Q: What does DFT-r2SCAN give for tetragonal IrNb2Ta in P42/mmc?
A: The energy above the convex hull is 0.0 meV/atom, the E_coh per atom is 7.49 eV atom⁻¹, the N(EF) is 0.46 per eV per atom, the Sommerfeld parameter γ from the bare DOS at EF is 4.32 mJ/(mol K²), the density ρ is 13.62 g cm⁻³ and the formation energy per atom including spin-orbit coupling is -0.524 eV atom⁻¹.

Task: estimate the r²SCAN+U result for cubic AmFe4Cu3O12 in Im-3.
Answer: energy above the convex hull 43 meV/atom, N(EF) 0.61 per eV per atom, Sommerfeld parameter γ from the bare DOS at EF 28.8 mJ/(mol K²), density ρ 6.98 g cm⁻³ and formation energy per atom including spin-orbit coupling -1.566 eV atom⁻¹

Q: What does DFT-r2SCAN give for RuIrO4 in Cmmm?
A: The vibrational entropy at 50 K is 3.0 J/(mol K), the vibrational entropy at 100 K is 16.2 J/(mol K), the vibrational entropy at 200 K is 52.2 J/(mol K), the vibrational entropy at 298 K is 87.6 J/(mol K), the vibrational entropy at 600 K is 172.8 J/(mol K) and the vibrational entropy at 1000 K is 244.2 J/(mol K).

Q: What does DFT-r2SCAN give for monoclinic Au2RhSc8 in C2/m?
A: The energy above the convex hull is 13 meV/atom, the E_coh per atom is 4.63 eV atom⁻¹, the N(EF) is 0.38 per eV per atom, the Sommerfeld parameter γ from the bare DOS at EF is 9.9 mJ/(mol K²), the density ρ is 6.11 g cm⁻³ and the formation energy per atom including spin-orbit coupling is -0.606 eV atom⁻¹.

Task: estimate the DFT-r2SCAN result for tetragonal Ga2Cu2Ca in I4/mmm.
Answer: energy above the convex hull 28 meV/atom, E_coh per atom 3.44 eV atom⁻¹, N(EF) 0.45 per eV per atom, Sommerfeld parameter γ from the bare DOS at EF 5.30 mJ/(mol K²) and density ρ 5.78 g cm⁻³

Q: What does DFT-r2SCAN give for tetragonal ZnAu5 in P4/mmm?
A: The energy above the convex hull is 16 meV/atom, the E_coh per atom is 3.18 eV atom⁻¹, the N(EF) is 0.26 per eV per atom, the Sommerfeld parameter γ from the bare DOS at EF is 3.72 mJ/(mol K²), the density ρ is 17.17 g cm⁻³ and the formation energy per atom including spin-orbit coupling is -0.086 eV atom⁻¹.

Task: estimate the PBEsol+DMFT result for the (010) surface of MnCo2 in Cmcm (12.7 Å film).
Answer: γel 26.145 mJ/(mol K²)

Task: estimate the first-order quasi-harmonic phonons in HSE06 (with r²SCAN's k-mesh correction) result for tetragonal AlGaZnTe4 in I-4.
Answer: KR (300 K, HSE06) 31.2 GPa, HSE06 direction-averaged linear CTE at 300 K 9.3 ×10⁻⁶ K⁻¹, HSE06-calculated mean Grüneisen constant at 300 K 0.70, heat capacity at constant pressure at 300 K by HSE06 166.6 J/(mol K), HSE06-calculated thermal pressure slope αV·KT at 300 K 0.89 MPa/K and quasi-harmonic atomic volume at 300 K (HSE06) 31.27 A^3/atom